Calculated properties

Formula  Space group  Case  Theory  Median mean free path (MFP) of heat-conducting phonons [nm]  Median phonon group velocity (heat-carrying modes) [km/s]  Median lifetime of heat-carrying phonons [ps]
Sr2Hf7O16  R-3  at 600 K  r²SCAN  19  3.1  5.7